Calculated properties

Task: estimate the r2SCAN+rVV10 result for CdRbP [P63/mmc, hexagonal].
Answer: volume of the unit cell 176.3 Å³, number of formula units Z 2 and volume per atom 29.39 Å³

Task: estimate the SevenNet-l3i5+D3(BJ) (machine-learned potential) result for Ta2ScLaO8 [I-4, tetragonal].
Answer: conventional cell volume 300.2 Å³ and number of atoms in the cell 24